{"formula": "Na3TeO3F3", "sg": "R3", "case": "at 6 GPa", "xc": "HSE06+BSE", "binding energy of the lowest direct exciton [eV]": 2.289, "energy of the lowest bright exciton [eV]": 2.854, "refractive index at 589 nm with excitons": 1.668}